2H-aluminum phosphide was studied in GW (G₀W₀@r2SCAN), where its calculated band-gap energy equals 3.04 eV. In experiments on AlP (phase not stated), the band gap is 2.45 eV (approximate).
B2FeRhRu4Ti2 (P2/m, no. 10) was studied in r2SCAN, where its net magnetic moment μ equals 0.02 Bohr magnetons per atom. In the lab, B2FeRhRu4Ti2 (P4/mbm) shows a saturation moment per atom of 0.06 μB (5 K, at 7 T).
SrGa4 (101) deposited on LaInO3 (001) was studied in r2SCAN+rVV10 with HSE06 band edges (remark: this method failed a lab check: a barrier's change between two metals on one substrate), where its Schottky barrier to the conduction band equals 1.20 eV and its Schottky barrier to the valence band equals 3.15 eV.
C6H9N5Pd (P-1, no. 2) was studied in HSE06+D3(BJ), where its calculated band-gap energy equals 4.79 eV.
The (Ca_Zr + Hf_Zr) complex in monoclinic zirconia was studied in HSE06 (remark: the host may rearrange around Ca_Zr–Hf_Zr(0)), where its metastable (0/−1) defect level above the top of the valence band equals 1.65 eV and its metastable (0/−1) defect level below the bottom of the conduction band equals 3.55 eV.
Within r2SCAN+rVV10, Ag2S (P4/nmm) is found to have an Ag–S nearest-neighbor distance of 2.44 angstrom.
NbO4Ti (C2/m, no. 12) was studied in HSE06, where its calculated band-gap energy equals 0.00 eV.
Bi4S7Sn (Cm, no. 8) (-4.5% strain applied along the [100] axis) was studied in GLLB-SC, where its hole conductivity effective mass (directional harmonic mean) equals 0.406 m_e.
Within PBEsol, CdPd7 (Fm-3m, no. 225) (remark: doubtful) is found to have a D(E) averaged from about 0.2 eV below to about 0.2 eV above EF of 1.560 states/eV per atom.
CaMnCoC2 (I-4m2) was studied in r2SCAN, where its absorptive part of the interband relative permittivity at 3 eV equals 8.0 and its absorptive part of the interband relative permittivity at 5 eV equals 9.2.
Within r2SCAN, CuGaTi2 (P4/mmm, no. 123) is found to have an average volume per atom of 14.9 Å^3/atom.
GeTi5 (Cmmm, no. 65) was studied in HSE06, where its D(E) averaged from about 0.2 eV below to about 0.2 eV above EF equals 0.542 states/eV per atom.
Al2AsIn3Sb4 (R3m, no. 160) was studied in SevenNet-0 (machine-learned potential), where its average volume per atom equals 32.5 Å^3/atom.
Within r2SCAN+rVV10, FIrS (R3m, no. 160) (calculated at 600 K) is found to have a phonon frequency below which 50% of the heat is carried of 60 cm^-1 and a phonon frequency below which 90% of the heat is carried of 126 cm^-1.
Al3GaIn2Sb6 (P31m, no. 157) was studied in GW (G₀W₀@PBEsol), where its calculated band-gap energy equals 0.90 eV.
Ba6PtS5 (C2/m) was studied in r2SCAN+rVV10, where its energy above the hull (EAH) equals 32 meV/atom, its cohesive energy equals 5.06 eV/atom, its density equals 5.02 g/cc and its formation energy per atom including spin-orbit coupling equals -2.134 eV/atom.
Within r2SCAN, Au2GeSr2 (C2/m, no. 12) is found to have an average volume per atom of 27.4 Å^3/atom.
the InSb/Ga0.75In0.25Sb heterojunction grown on InAs0.3125Sb0.6875(001) was studied in HSE06 with spin–orbit coupling (remark: a layer has next to no gap), where its CBM of Ga0.75In0.25Sb relative to InSb equals -0.115 eV, its VBM of InSb relative to Ga0.75In0.25Sb equals -0.032 eV, its calculated energy gap of InSb equals 0.111 eV and its calculated energy gap of Ga0.75In0.25Sb equals -0.036 eV.
Within r2SCAN, RuSnU (P-62m, no. 189) is found to have a ΔEf of -0.41 eV/atom.
Within r2SCAN+rVV10, Mn2NaP2Rb (P4/nmm, no. 129) is found to have a modulus of elasticity in shear of 25 GPa and an E of 59 GPa.
Mn4Ta3V (P4/mmm, no. 123) was studied in r2SCAN, where its Ta-5d N(EF) per eV per Ta atom equals 0.27, its V-3d N(EF) per eV per V atom equals 0.28 and its Mn-3d N(EF) per eV per Mn atom equals 0.36.
Within r2SCAN+rVV10, from the optical spectrum, AgAlCuSe4Zn (I-4, no. 82) is found to have a plasma frequency ωp of the free electrons of 2.24 eV.
Within GW (G₀W₀@r2SCAN), zinc-blende cadmium sulfide (F-43m, no. 216) (+1.5% shear deformation between [110] and [001]) is found to have a calculated minimum vertical band gap of 2.204 eV. Experiment gives unstrained CdS (sphalerite, F-43m) a band gap of 2.42 eV (298 K).
Within PBEsol, Cr3S8Sn2 (C2/m, no. 12) is found to have an average volume per atom of 19.9 Å^3/atom.
Within r2SCAN, CoN2OSr3 (P4/mmm, no. 123) is found to have an energy separation to the next valence band of the same spin of 0.28 eV.
orthorhombic yttrium fluoride (Pnma, no. 62) was studied in r2SCAN, where its frequency-pressure slope of the highest phonon mode equals 5.6 cm-1/GPa, its Gruneisen parameter of the highest phonon mode equals 1.27, its minimum mode Grüneisen parameter γ_min (ω ≥ 50 cm-1) equals -0.5 and its bulk modulus (K) equals 116 GPa.
Cl6Rb2S (Fm-3m, no. 225) was studied in r2SCAN+D4, where its softest optical mode frequency at q = 0 (negative if unstable) equals 57.74 cm^-1, its relative permittivity εr (electronic contribution, averaged over directions) equals 3.545, its long-wavelength index of refraction (isotropic average) equals 1.883 and its linear birefringence (e-ray index minus o-ray index) equals 0.000.
Within r2SCAN+rVV10, SSiTe (R-3m, no. 166) (biaxial ε∥ = +1.5%, (0001) plane) is found to have a D(E) averaged from about 0.2 eV below to about 0.2 eV above EF of 0.328 states/eV per atom, an E_strained − E_unstrained of 5.095 meV/atom and a half-trace of the in-plane stress tensor (compression negative) of 2.392 GPa.
CaGa2P2 (P63/mmc) was studied in r2SCAN, where its valence-band separation Ev1 − Ev2 equals 1.34 eV.
AsIn5Sb4 (R3m, no. 160) (biaxial ε∥ = +3%, (0001) plane) was studied in optB88-vdW, where its D(E) averaged from about 0.2 eV below to about 0.2 eV above EF equals 0.089 states/eV per atom, its E_strained − E_unstrained equals 14.75 meV/atom and its half-trace of the in-plane stress tensor (compression negative) equals 2.100 GPa.
a CoFe2Ni3(010) slab (Cmmm, no. 65) (slab thickness = 10.4 Å) was studied in HSE06, where its workfunction equals 4.40 eV.
BaS4Sn3 (Pm, no. 6) was studied in r2SCAN, where its average volume per atom equals 27.1 Å^3/atom.